{"formula": "K3Na2AuO2Te", "sg": "P-4m2, no. 115", "xc": "r2SCAN+D3(BJ)-ATM", "unit cell volume (Z = 1) [Å³]": 236.4}
{"formula": "C4Cl3CoO4Pb", "sg": "R3, no. 146", "xc": "PET-OMAD-S+D3(BJ) (machine-learned potential)", "unit cell volume (hexagonal axes, Z = 3) [Å³]": 766.4}
{"formula": "GaAlO3", "sg": "R3c, no. 161", "xc": "r²SCAN", "unit cell volume (hexagonal axes, 30 atoms) [Å³]": 271.9}
{"formula": "YFeI", "sg": "P-3m1, no. 164", "xc": "rev-vdW-DF2", "unit cell volume [Å³]": 154.8, "number of formula units Z": 2}
{"formula": "Hf2SnN", "sg": "R3m, no. 160", "xc": "HSE12s", "unit cell volume (hexagonal axes) [Å³]": 199.3, "number of formula units Z": 3}
{"formula": "ErNi9Al2", "sg": "P4/mmm", "xc": "GGA-PBE", "unit cell volume [Å³]": 145.3, "number of atoms in the cell": 12}
{"formula": "CoZr3Ni2Si3", "sg": "P3m1", "xc": "GGA-PBE", "unit cell volume (Z = 1) [Å³]": 151.1, "volume per atom [Å³]": 16.79}
{"formula": "SrHfNb2O8", "sg": "P-3m1, no. 164", "xc": "TM", "unit cell volume (12 atoms) [Å³]": 201.6}
{"formula": "Hf3Si2O10", "sg": "R-3m, no. 166", "xc": "GGA-PBEsol", "unit cell volume (hexagonal axes, Z = 3) [Å³]": 427.6, "volume per atom [Å³]": 9.502}
{"formula": "AgGaO2 (silver gallium oxide)", "sg": "R3m, no. 160", "xc": "rev-vdW-DF2", "unit cell volume (hexagonal axes, Z = 3) [Å³]": 162.9}
{"formula": "Co5Ge", "sg": "Amm2, no. 38", "xc": "HISS", "remark": "doubtful: the cell isn't fully relaxed", "unit cell volume (Z = 2) [Å³]": 155.4}
{"formula": "BaAgCu", "sg": "P-6m2, no. 187", "xc": "PET-OMat-S (machine-learned potential)", "unit cell volume (Z = 1) [Å³]": 83.67}
{"formula": "RbIO2F2 (rubidium difluoroiodate)", "sg": "Pca21, no. 29", "xc": "r²SCAN", "unit cell volume (24 atoms) [Å³]": 454.6, "volume per atom [Å³]": 18.94}
{"formula": "TlLaTe2", "sg": "R-3m", "xc": "r2SCAN+rVV10", "unit cell volume (hexagonal axes, Z = 3) [Å³]": 449.9, "volume per atom [Å³]": 37.49}
{"formula": "LaHfAu2Ga2", "sg": "P-6m2, no. 187", "xc": "SCAN+rVV10", "unit cell volume (Z = 1) [Å³]": 121.5, "volume per atom [Å³]": 20.25}
{"formula": "TeO2 (tellurium dioxide)", "sg": "Aea2, no. 41", "xc": "r2SCAN+D3(BJ)", "unit cell volume (12 atoms) [Å³]": 171.3}
{"formula": "BaSrZrHfO6", "sg": "Pmmm, no. 47", "xc": "GGA-PBEsol", "unit cell volume [Å³]": 142.3, "number of formula units Z": 1}
{"formula": "CaZn2O3", "sg": "Pnma, no. 62", "xc": "r²SCAN", "unit cell volume [Å³]": 304.1, "number of atoms in the cell": 24, "volume per atom [Å³]": 12.67}
{"formula": "BaTaP2", "sg": "R-3m, no. 166", "xc": "r2SCAN+SOC", "unit cell volume (hexagonal axes) [Å³]": 268.8, "number of atoms in the cell": 12, "volume per atom [Å³]": 22.40}
{"formula": "inverse perovskite Eu3PbO", "xc": "r²SCAN", "unit cell volume [Å³]": 126.6, "number of atoms in the cell": 5}
{"formula": "BaSrF2Cl2", "sg": "Imma", "xc": "GGA-PBE", "unit cell volume [Å³]": 534.8, "number of formula units Z": 4}
{"formula": "TbNi9In2", "sg": "P4/mbm, no. 127", "xc": "GGA-PBE", "unit cell volume (24 atoms) [Å³]": 326.9}
{"formula": "BeLiVO4", "sg": "I-4, no. 82", "xc": "r2SCAN+D3(BJ)", "unit cell volume (14 atoms) [Å³]": 151.0}
{"formula": "TiSiO4 (titanium orthosilicate)", "sg": "P4122, no. 91", "xc": "SevenNet-0 (machine-learned potential)", "unit cell volume [Å³]": 499.8, "number of atoms in the cell": 24}
{"formula": "Zr3Nb2O10", "sg": "C2/m, no. 12", "xc": "r²SCAN", "unit cell volume [Å³]": 321.2, "number of atoms in the cell": 30}
{"formula": "MoCoNiSi3", "sg": "R3m, no. 160", "xc": "PET-OMat-S (machine-learned potential)", "unit cell volume (hexagonal axes) [Å³]": 246.6, "number of formula units Z": 3}
{"formula": "TiV2Sn", "sg": "P42/mmc, no. 131", "xc": "r²SCAN", "unit cell volume [Å³]": 134.1, "number of atoms in the cell": 8, "volume per atom [Å³]": 16.76}
{"formula": "Hf2TiRu", "sg": "P4/mmm, no. 123", "xc": "r²SCAN", "unit cell volume (4 atoms) [Å³]": 73.08, "volume per atom [Å³]": 18.27}
{"formula": "body-centered tetragonal niobium dioxide", "sg": "I41/a, no. 88", "xc": "HSE", "unit cell volume [Å³]": 1116, "number of formula units Z": 32}
{"formula": "PbSn", "sg": "P2/c, no. 13", "xc": "GGA-PBE", "unit cell volume (Z = 2) [Å³]": 123.3}
{"formula": "ScTiZr6", "sg": "P-6m2, no. 187", "xc": "GGA-PBEsol", "unit cell volume (8 atoms) [Å³]": 173.9}
{"formula": "body-centered cubic tantalum", "xc": "GGA-PBEsol", "unit cell volume [Å³]": 35.40, "number of atoms in the cell": 2}